Na3La2CeTe6 (C2/m)
functional: r2SCAN+rVV10 shifted to the HSE06 gap
theoretical energy difference ΔE (absorption onset minus band gap): 1.16 eV
optical absorption edge at 10 μm⁻¹ (direct transitions only): 3.71 eV
coefficient of direct absorption for 589 nm light: 0.00 per μm
theoretical maximum power conversion efficiency of a 0.5 μm thick solar cell from direct absorption: 4.5 %

Sr3ZnRu2O9 (P21/c)
functional: r2SCAN shifted to the HSE06 gap
theoretical energy difference ΔE (absorption onset minus band gap): 0.11 eV
optical absorption edge at 10 μm⁻¹ (direct transitions only): 2.93 eV
coefficient of direct absorption for 589 nm light: 0.00 per μm
theoretical maximum power conversion efficiency of a 0.5 μm thick solar cell from direct absorption: 8.5 %

ordered Sr0.5Ca0.5CeAs2 (P2/m)
functional: r2SCAN+rVV10 shifted to the HSE06 gap
theoretical energy difference ΔE (absorption onset minus band gap): 0.13 eV
optical absorption edge at 10 μm⁻¹ (direct transitions only): 1.40 eV
coefficient of direct absorption for 589 nm light: 52 per μm
theoretical maximum power conversion efficiency of a 0.5 μm thick solar cell from direct absorption: 28.9 %

Na3Bi2ScO6 (C2/m)
functional: r2SCAN shifted to the HSE06 gap + SOC
theoretical energy difference ΔE (absorption onset minus band gap): 0.66 eV
optical absorption edge at 10 μm⁻¹ (direct transitions only): 3.21 eV
coefficient of direct absorption for 589 nm light: 0.00 per μm
theoretical maximum power conversion efficiency of a 0.5 μm thick solar cell from direct absorption: 4.0 %

Cs2SrMgAs2 (P-4m2)
functional: r2SCAN+rVV10 shifted to the HSE06 gap
theoretical energy difference ΔE (absorption onset minus band gap): 0.45 eV
optical absorption edge at 10 μm⁻¹ (direct transitions only): 2.68 eV
coefficient of direct absorption for 589 nm light: 0.78 per μm
theoretical maximum power conversion efficiency of a 0.5 μm thick solar cell from direct absorption: 16.8 %

Co3Ti3Te2O16 (Cm)
functional: r2SCAN+U shifted to the HSE06 gap
theoretical energy difference ΔE (absorption onset minus band gap): 0.05 eV
optical absorption edge at 10 μm⁻¹ (direct transitions only): 3.18 eV
coefficient of direct absorption for 589 nm light: 1.1 per μm
theoretical maximum power conversion efficiency of a 0.5 μm thick solar cell from direct absorption: 24.2 %

CaPd2F6 (C2/c)
functional: r2SCAN shifted to the HSE06 gap
theoretical energy difference ΔE (absorption onset minus band gap): 0.03 eV
optical absorption edge at 10 μm⁻¹ (direct transitions only): 3.16 eV
coefficient of direct absorption for 589 nm light: 0.00 per μm
theoretical maximum power conversion efficiency of a 0.5 μm thick solar cell from direct absorption: 7.2 %

C28H40O2 (P-1)
functional: r2SCAN+rVV10 shifted to the HSE06 gap
theoretical energy difference ΔE (absorption onset minus band gap): 0.12 eV
optical absorption edge at 10 μm⁻¹ (direct transitions only): 2.13 eV

Fe2SnBr6Cl2 (P-3)
functional: r2SCAN+U+rVV10 shifted to the HSE06 gap
theoretical energy difference ΔE (absorption onset minus band gap): 0.14 eV
optical absorption edge at 10 μm⁻¹ (direct transitions only): 2.26 eV
coefficient of direct absorption for 589 nm light: 0.00 per μm
theoretical maximum power conversion efficiency of a 0.5 μm thick solar cell from direct absorption: 13.2 %

Ti2TeSe6 (C2/m)
functional: r2SCAN+rVV10 shifted to the HSE06 gap
theoretical energy difference ΔE (absorption onset minus band gap): 0.39 eV
optical absorption edge at 10 μm⁻¹ (direct transitions only): 1.12 eV
coefficient of direct absorption for 589 nm light: 35 per μm
theoretical maximum power conversion efficiency of a 0.5 μm thick solar cell from direct absorption: 8.5 %

HfVAt6 (P-31m)
functional: r2SCAN+rVV10 shifted to the HSE06 gap
theoretical energy difference ΔE (absorption onset minus band gap): 0.15 eV
optical absorption edge at 10 μm⁻¹ (direct transitions only): 2.44 eV
coefficient of direct absorption for 589 nm light: 0.00 per μm
theoretical maximum power conversion efficiency of a 0.5 μm thick solar cell from direct absorption: 14.0 %

Cs2CaSn2S4 (C2/m)
functional: r2SCAN+rVV10 shifted to the HSE06 gap
theoretical energy difference ΔE (absorption onset minus band gap): 0.41 eV
optical absorption edge at 10 μm⁻¹ (direct transitions only): 2.61 eV
coefficient of direct absorption for 589 nm light: 2.6 per μm
theoretical maximum power conversion efficiency of a 0.5 μm thick solar cell from direct absorption: 19.5 %